Compound, Space group, Method, "Unit cell volume (hexagonal axes, Z = 3) [Å³]"
BiMnS2I, "R3m, rhombohedral", r2SCAN+rVV10, 392.9